Calculated properties

Within r2SCAN meta-GGA, Hf₂Ni₃AuAl₂ [P3m1] is found to have a mean interband ε2 from 800 to 2500 nm of 25.
Within r2SCAN meta-GGA, D019 Fe3Ge [P63/mmc] is found to have a mean interband ε2 from 800 to 2500 nm of 33.
Within r2SCAN meta-GGA, MnCoGe [P-62m] is found to have a mean interband ε2 from 800 to 2500 nm of 22.
Within r2SCAN meta-GGA, ZrRu6P4 [P-6m2] is found to have a mean interband ε2 from 800 to 2500 nm of 28.
Within r2SCAN meta-GGA, Ti₂ZnGa₃ [Cmmm] is found to have a mean interband ε2 from 800 to 2500 nm of 25.
Mg8Rh [I4/mmm] was studied in r2SCAN meta-GGA, where its mean interband ε2 from 800 to 2500 nm equals 47.
MnNi8 [I4/mmm] was studied in r2SCAN meta-GGA, where its mean interband ε2 from 800 to 2500 nm equals 34.
Within r2SCAN meta-GGA, Ti₃FeB₇ [Cmcm] is found to have a mean interband ε2 from 800 to 2500 nm of 33.
Within r2SCAN meta-GGA, Ta2NbP [Cmcm] is found to have a mean interband ε2 from 800 to 2500 nm of 47.
Li₂PaPd₅ [I4/mmm] was studied in r2SCAN meta-GGA, where its mean interband ε2 from 800 to 2500 nm equals 23.
Mn₂FeB₂ [Cmmm] was studied in r2SCAN meta-GGA, where its mean interband ε2 from 800 to 2500 nm equals 43.
Pd4Au3Zn [I4/mmm] was studied in r2SCAN meta-GGA, where its mean interband ε2 from 800 to 2500 nm equals 37.
HfGeAs [P4/nmm] was studied in r2SCAN meta-GGA, where its mean interband ε2 from 800 to 2500 nm equals 19.
Within r2SCAN meta-GGA, Hf₂WAu [P4/mmm] is found to have a mean interband ε2 from 800 to 2500 nm of 28.
LaCoNiSi₂ [I4̄m2] was studied in r2SCAN meta-GGA, where its mean interband ε2 from 800 to 2500 nm equals 20.
Within r2SCAN meta-GGA, Pd₅Pt₂Zn [Pbam] is found to have a mean interband ε2 from 800 to 2500 nm of 59.